triclinic VSrF6 (P-1, triclinic) | r²SCAN+U | unit cell volume (8 atoms) 100.0 Å³
tetragonal NbSrNO2 (I4/mcm, tetragonal) | PET-MAD-S 1.6 (machine-learned potential) | conventional cell volume (20 atoms) 260.3 Å³ | volume per atom 13.01 Å³
In2Ga4P3Sb3 (P3m1) | r²SCAN | cell volume V (12 atoms) 315.7 Å³
B2PSb (R3m) | MACE-MPA-0 (machine-learned potential) | volume of the unit cell (hexagonal axes, 24 atoms) 363.8 Å³ | volume per atom 15.16 Å³
tetragonal Al2NbTi (P4/mmm, tetragonal) | LAK | unit-cell volume 66.86 Å³ | number of atoms in the cell 4 | volume per atom 16.72 Å³
tetragonal CuRbO (I4/mmm, tetragonal) | SevenNet-l3i5 (machine-learned potential) | cell volume V (Z = 8) 541.5 Å³
trigonal AgAlS2 (silver aluminum sulfide) (P3m1, trigonal) | r²SCAN | conventional cell volume 73.32 Å³ | number of atoms in the cell 4
tetragonal NaBr2F (P4/mmm, tetragonal) | PBE | unit cell volume 99.85 Å³ | number of atoms in the cell 4 | volume per atom 24.96 Å³
trigonal Al3InN2As2 (P3m1, trigonal) | HISS | cell volume (8 atoms) 137.6 Å³
monoclinic Cu3AsSe4 (Pc, monoclinic) | r²SCAN | conventional cell volume 336.8 Å³ | number of atoms in the cell 16
Ti5CN4 (I4/m) | MACE-MPA-0 (machine-learned potential) | cell volume (Z = 2) 191.9 Å³
orthorhombic SiH2I2 (Fmm2, orthorhombic) | r²SCAN+rVV10 | unit-cell volume 524.6 Å³ | number of atoms in the cell 20